Simulation summary

In experiments on Ir (Fm-3m), the Sommerfeld coefficient is 3.1 mJ/(mol K²) (fcc).
Q: What does PBEsol + spin-orbit coupling give for fcc Ir in Fm-3m?
A: The London magnetic penetration depth is 23 nm, the coherence length is 2100 nm, the phonon-enhanced Sommerfeld coefficient is 3.0 mJ/(K² mol of formula units), the total density of states at E_F (spin up + spin down) is 0.89 per eV per atom, the intraband plasma frequency Ω_p is 10.1 eV and the RMS Fermi speed is 0.78 ×10⁶ m/s.

As measured, Pt (Fm-3m) has a Sommerfeld coefficient of 6.55 mJ/(mol K²) and a plasma energy of 6.6 eV (300 K, infrared Drude fit).
Task: estimate the PBEsol + spin-orbit coupling result for face-centered cubic Pt.
Answer: London magnetic penetration depth 32 nm, coherence length 780 nm, phonon-enhanced Sommerfeld coefficient 5.9 mJ/(K² mol of formula units), total density of states at E_F (spin up + spin down) 1.72 per eV per atom, intraband plasma frequency Ω_p 7.6 eV and RMS Fermi speed 0.44 ×10⁶ m/s